Calculated properties

According to r2SCAN, tetragonal FeNi12In3 in P4/mmm has an unscreened plasma frequency of 3.96 eV, an RMS Fermi velocity of 3.60 ×10⁵ m/s, a ρλ of 14.2 ×10⁻¹⁶ Ω m², a minimum unscreened plasma frequency of 3.34 eV, a Drude plasma energy (maximum over directions) of 4.24 eV and a resistivity–mean free path product along the best axis of 12.2 ×10⁻¹⁶ Ω m².
According to HSE06 with spin–orbit coupling, electrons as charge carriers in monoclinic Y4MgSe7 in Cm has a thermopower at 600 K for a doping level of 1e+18 cm⁻³ of -532 μV/K, a thermopower at 600 K for a doping level of 1e+19 cm⁻³ of -335 μV/K and a thermopower at 600 K for a doping level of 1e+20 cm⁻³ of -148 μV/K.
At the PET-OMat-S (machine-learned potential) level, rhombohedral TiSn3C4 in R3m (remark: without LO-TO splitting) shows a top zone-centre optical mode of 688 1/cm.
At the r2SCAN level, monoclinic Na2Mg2US6 in C2/m shows an E_f of -1.51 eV per atom.
According to r²SCAN+U, cubic nickel iodine boracite (Ni3B7O13I) has a F_vib(50 K) of 113 meV per atom, a F_vib(100 K) of 112 meV per atom, a F_vib(200 K) of 107 meV per atom, a F_vib(298 K) of 97 meV per atom, a F_vib(600 K) of 39 meV per atom and a F_vib(1000 K) of -86 meV per atom.
According to r2SCAN, orthorhombic IrInSn3 in Pmma has an electric field gradient V_zz at In of 15.9 ×10²¹ V/m², an In quadrupolar asymmetry parameter η_Q of 0.36, an abs(C_Q) for In of 296 MHz and a highest zero-field quadrupole resonance frequency of the In nuclei of 48.9 MHz.
According to r2SCAN, monoclinic Ta4Nb2Zn3C3 in C2/c has a cell volume per atom of 14.3 Å³ per atom.
At the HSE06 level, Hf2TaO5N in P21/c shows a high-frequency dielectric constant of 5.05, a lowest optical phonon frequency at Γ of 96 1/cm and a highest phonon frequency at Γ with the non-analytical term correction of 825 1/cm.
According to r2SCAN, monoclinic MgCdS2 in Cm has a F_vib(50 K) of 38 meV per atom, a F_vib(100 K) of 35 meV per atom, a F_vib(200 K) of 17 meV per atom, a F_vib(298 K) of -10 meV per atom, a F_vib(600 K) of -135 meV per atom and a F_vib(1000 K) of -359 meV per atom.
At the HSE06 with spin–orbit coupling level, electrons as charge carriers in tetragonal NbVO5 in P4/nmm shows a thermopower at 300 K for a doping level of 1e+18 cm⁻³ of -581 μV/K, a thermopower at 300 K for a doping level of 1e+19 cm⁻³ of -384 μV/K, a thermopower at 300 K for a doping level of 1e+20 cm⁻³ of -196 μV/K and a thermopower at 300 K for a doping level of 1e+21 cm⁻³ of -47 μV/K.
At the r2SCAN level, IrSn4 in Ccce shows a D(E_F) of 0.33 per eV per atom.
At the r²SCAN+U level, rhombohedral MnIn2SnO6 in R-3 shows a total magnetic moment per atom of 0.00 μB per atom.
According to r²SCAN with HSE06 band edges, Ca_Y in β-Y(BH4)3 (in equilibrium with the competing phases the host would decompose into) has a formation energy (charge +1, Fermi level at VBM) of 1.06 eV and a formation energy (charge -1, Fermi level at VBM) of 6.62 eV.
According to r2SCAN, trigonal Zr8Sn2C3N3 in P-3m1 has a Fermi-level DOS including spin-orbit effects of 0.28 per eV per atom.
At the r²SCAN+rVV10 and r²SCAN level, monoclinic YAgTeSe in P2_1 (remark: signs depend on the cell's orientation) shows a piezoelectric modulus d34 of 6.2 pC/N and a piezoelectric modulus d36 of 0.0 pC/N.
At the HSE06 level, CsCoCl3 in P63/mmc shows a calculated smallest direct band-gap energy E_g,dir of 4.37 eV.
According to r2SCAN, the O 1s core level of monoclinic LaV3O9 in P2_1/m (reference: IrO2, in space group 136) has an E_B referred to the valence-band maximum (VBM) of 528.01 eV, a core-level ΔE_b of -1.99 eV, an initial-state term of the binding energy shift ΔE_B of -3.15 eV and a screening contribution to the core-level shift of 1.16 eV.
At the r²SCAN+rVV10 level, orthorhombic NaH4I in Immm shows an in-plane conduction-band effective mass of 0.64 mₑ, a density-of-states mass of conduction electrons of 1.2 mₑ, a conduction-band effective DOS at 300 K of 3.1e+19 per cm³, an energy difference between the first and second conduction bands of 0.55 eV, an effective mass (holes) of 1.1 mₑ and a hole effective mass parallel to the layers of 0.74 mₑ.
At the r2SCAN level, K2Be(SeO4)2·2H2O in P21/c shows a K_0 of 26 GPa.
According to r²SCAN+rVV10, Bi2MgF12 in P-1 (at 300 K) has a frequency ω at which the normalized cumulative κ_L of 100 nm grains reaches 50% of 42 1/cm and a frequency ω at which the normalized cumulative κ_L of 100 nm grains reaches 90% of 184 1/cm.
According to r²SCAN+rVV10, rhombohedral Sn3GeTe4 in R3m has a cell volume per atom of 31.2 Å³ per atom.
According to r2SCAN, pyrite-type ZnSe2 in Pa-3 (remark: without LO-TO splitting) has a top zone-centre optical mode of 274 1/cm.
According to r2SCAN, rhombohedral Ag4BiF8 in R-3m has an E_f of -1.51 eV per atom.
According to r2SCAN, tetragonal SrMg8Rh4 in I4/mmm has an interband imaginary permittivity ε″ at 3 eV of 12 and an interband imaginary permittivity ε″ at 5 eV of 3.4.
At the r²SCAN+rVV10 shifted to the HSE06 gap level, Na2Pb3PaSe6 in C2/m shows a calculated blueshift of the absorption onset from the bandgap of 1.19 eV, a direct absorption onset at α = 10 μm⁻¹ of 4.06 eV, a coefficient of direct absorption for 589 nm light of 0.00 per μm and a photovoltaic efficiency limit of a 0.5 μm film from direct optical transitions of 6.2 %.
At the r2SCAN level, the (100) face of orthorhombic Ni2PtGa3 in P2_12_12_1 (non-spin-polarized) shows a surface energy of 1.39 J m-2.
At the r²SCAN+rVV10 level, Cmc21 Cs2S3(010) on Pnma CaSnO3(010) shows a work of interfacial separation of 0.815 J m-2, a d_min (film–substrate) of 2.67 Å and an interface dipole potential step ΔV of -2.76 eV.
At the r2SCAN level, monoclinic PdTeS in C2/m shows an electric field gradient V_zz at Te of -7.04 ×10²¹ V/m², a Te quadrupolar asymmetry parameter η_Q of 0.90, an electric field gradient V_zz at S of 18.5 ×10²¹ V/m², a S quadrupolar asymmetry parameter η_Q of 0.23, an abs(C_Q) for S of 31.0 MHz and a highest zero-field quadrupole resonance frequency of the S nuclei of 15.7 MHz.
At the AMSET without the carriers' screening of phonons (r²SCAN's bands fitted to HSE06's, with spin-orbit coupling) level, scheelite-type BaWO4 in I41/a shows a Fröhlich scattering fraction for electrons in the impurity-free crystal at 900 K of 99 %, an n-type power factor anisotropy at 900 K (AMSET, best-axis peak over worst-axis value at the same doping) of 3.6, a peak n-type thermoelectric power factor S²σ at 900 K along the most favorable axis, from AMSET of 2.0 μW/(cm K²), an electrical conductivity at an electron concentration of 10¹⁹ cm⁻³ and 900 K (AMSET) of 0.00 S/cm and an electron mobility at n = 10¹⁹ cm⁻³ and 900 K (AMSET) of 0.0 cm² V⁻¹ s⁻¹.
At the r2SCAN level, tetragonal AcOCl in P4/nmm shows a density of 7.14 g/cm^3, a decomposition energy ΔE_d (compound minus competing phases) of -235 meV per atom and an E_coh per atom of 6.07 eV per atom. As measured, AcOCl (P4/nmm) has a density of 7.23 g/cm³ (PbFCl type, X-ray density from lattice constants, X-ray diffraction).
At the r2SCAN level, tetragonal NiPd4Cu4 in I4/mmm shows a (ρλ)_max (worst transport axis) of 14.7 ×10⁻¹⁶ Ω m².
At the r²SCAN+rVV10 level, Sr3Ti2O7(001)/HfS3(001) shows a work of interfacial separation of 0.370 J m-2, a d_min (film–substrate) of 3.06 Å and an interface dipole potential step ΔV of -0.793 eV.